crystal, symmetry, functional, result
VMoGe₄, C2/m, PET-OMAD-S (machine-learned potential), volume of the unit cell (Z = 2) 174.4 Å³; volume per atom 14.53 Å³
L10 FeAu, -, r2SCAN meta-GGA, volume of the unit cell 30.12 Å³; number of formula units Z 1